Simulation summary

RbCl2 [I4/mmm]
functional: mBEEF
volume of the unit cell (Z = 4): 442.7 Å³
volume per atom: 36.89 Å³

PbZnO2 [#129]
functional: PBE+D3(BJ)
volume of the unit cell (Z = 2): 145.0 Å³

Fr2Na3I5 [#12]
functional: r2SCAN+rVV10
volume of the unit cell: 865.4 Å³
number of atoms in the cell: 20

Na2PdCl4 [#14]
functional: r2SCAN+rVV10
volume of the unit cell (Z = 2): 311.9 Å³